## AuSn2 (Pnnm), 119Sn Mössbauer spectrum
DFT-r2SCAN results
isomer shift against CaSnO3 or SnO2 (Sn): 2.33 mm/s
quadrupole splitting (Sn): -0.83 mm/s
field gradient Vzz (Sn): 9.06 ×10²¹ V/m²
field gradient's asymmetry (Sn): 0.81

## CeLi₂S₄Sn (P2/m), 119Sn Mössbauer spectrum
DFT-r2SCAN results
isomer shift against CaSnO3 or SnO2 (Sn): 3.07 mm/s
quadrupole splitting (Sn): -0.08 mm/s
field gradient Vzz (Sn): 0.96 ×10²¹ V/m²
field gradient's asymmetry (Sn): 0.48

## Sc2ZrSn (P4/mmm), 119Sn Mössbauer spectrum
DFT-r2SCAN results
isomer shift against CaSnO3 or SnO2 (Sn): 1.52 mm/s
quadrupole splitting (Sn): -0.04 mm/s
field gradient Vzz (Sn): 0.52 ×10²¹ V/m²
field gradient's asymmetry (Sn): 0.00

## BiIn₆Sn₂ (C2/c), 119Sn Mössbauer spectrum
DFT-r2SCAN results
isomer shift against CaSnO3 or SnO2 (Sn): 2.59 mm/s
quadrupole splitting (Sn): 0.48 mm/s
field gradient Vzz (Sn): -5.41 ×10²¹ V/m²
field gradient's asymmetry (Sn): 0.67